compound; space group; system; functional; remark; result
AuI (001) on BaSe3 (100); -; -; r2SCAN+rVV10 with HSE06 band edges; -; "VBO (AuI − BaSe3) 0.46 eV; CBO (AuI − BaSe3) 0.71 eV"
CdSnZn2Te4; I-4; +1.5% biaxial strain in the (001) plane; LMBJ; -; computed electronic band gap 0.98 eV
Fe11O12; P-1; -; r2SCAN+U shifted to the HSE06 gap; -; "computed offset of the absorption onset above the band gap 0.02 eV; direct optical absorption onset E_onset at 10 μm⁻¹ 2.27 eV; direct optical absorption coefficient α at λ = 589 nm 9.0 per μm; ideal solar cell efficiency η (thickness L = 0.5 μm, direct absorption) 25.1 %"
LiGaSi2O6; C2/c; -; r2SCAN; -; formation energy from the elements -2.71 eV per atom
Li3CaP2; Immm; -; r2SCAN; -; CBM effective mass 0.75 m_e
Zn5Te4Se; P3m1, No. 156; Cu_Zn center; the study of a defect (r2SCAN+rVV10, along one configuration coordinate); -; "full width at half height of the defect luminescence band at room temperature 0.25 eV; Huang-Rhys factor of the defect 9.2"
InAlCr2O6; R3, No. 146; at 600 K; r2SCAN+U; -; "κ_lat 6.9 W m⁻¹ K⁻¹; κL (isotopically pure) 6.9 W m⁻¹ K⁻¹; lattice thermal conductivity κL for 100 nm grains 4.5 W m⁻¹ K⁻¹; phonon thermal diffusivity 1.8 mm²/s; CV 3.73 MJ/(m³ K); specific-heat-weighted anharmonic phonon linewidth in percent of frequency 2.1"
Ta2Co; I4/mcm; -2% biaxial strain in the (110) plane; r2SCAN; -; lowest optical phonon frequency at Γ (imaginary shown as negative) 89.68 cm-1
Y3MgAg4; P4/mmm, No. 123; -; r2SCAN; -; "elastic modulus c11 97.0 GPa; elastic modulus c12 50.2 GPa; elastic modulus c13 59.3 GPa; elastic modulus c33 90.5 GPa; elastic modulus c44 28.4 GPa; elastic modulus c66 18.8 GPa"
BaAlSn3; I4mm, No. 107; -; r2SCAN; -; "spectral reflectance R(λ) at 450 nm 63 %; spectral reflectance R(λ) at 550 nm 58 %; spectral reflectance R(λ) at 633 nm 57 %; spectral reflectance R(λ) at 650 nm 58 %"
AgMnPO4; P-1, No. 2; -; r2SCAN+U; without LO-TO splitting; highest Γ-point phonon frequency 1118 cm-1
Hg4SSeTe2; I-42m, No. 121; +1.2% uniaxial strain along [110]; HSE06; -; cell volume per atom 31.6 A^3/atom